compound; space group; case; theory; remark; result
rutile TiO2; P42/mnm; Fe on Ti's site; r2SCAN with HSE06 band edges; further charges may be stable; emission width at 300 K (electron capture at charge 0) 0.73 eV
thorium dodecaboride (ThB12); Fm-3m; -; r²SCAN; -; "logarithmic mean energy of the phonons that couple in r2SCAN 55.2 meV; product of λ and the phonons' mean square energy in r2SCAN 1409 meV²"